DFT results

Compound  Symmetry  Method  Static dielectric constant
YAgW2O8  C2/m  r2SCAN  15.5